intermetallic Sc3RhGa5 in No. 189 / DFT-r2SCAN / volume of the unit cell (Z = 1): 155.4 Å³
Ti6IrCu in P21/m / DFT-r2SCAN / volume of the unit cell: 502.1 Å³ / number of atoms in the cell: 32 / volume per atom: 15.69 Å³
B2Br8S4 in No. 2 / r2SCAN+rVV10 / volume of the unit cell (14 atoms): 383.2 Å³ / volume per atom: 27.37 Å³
C16H12Br2CuN8 in No. 2 / r2SCAN+rVV10 / volume of the unit cell (39 atoms): 437.2 Å³